Simulation summary

CaCu$_{2}$Ga$_{2}$ (I4/mmm, no. 139) was studied in r2SCAN meta-GGA, where its unit-cell volume equals 176.1 Å³ and its number of formula units Z equals 2.

K$_{2}$Au$_{2}$HfTe$_{4}$ (C222, no. 21) was studied in GGA-PBEsol, where its unit cell volume equals 557.1 Å³ and its number of formula units Z equals 2.